Computed values

HgCd4S5 (R3m); optB86b-vdW; formation energy -0.5 eV per atom
KLi₂LaI₆ (R3); MACE-MPA-0 (machine-learned potential); formation energy -1.5 eV per atom
Zr2GaC (P63/mmc); optB88-vdW; formation energy -0.8 eV per atom
NaLiTlBi (F-43m); r²SCAN+rVV10; formation energy -0.4 eV per atom
TiZn (P4/mmm); r2SCAN; formation energy -0.3 eV per atom
CuAg₂Pd (I4/mmm); TM; formation energy 0.0 eV per atom
CoNi₄Cu₅ (C2/m); r2SCAN; formation energy 0.1 eV per atom
Mn₃ScO₆ (P1); r2SCAN; formation energy -2.4 eV per atom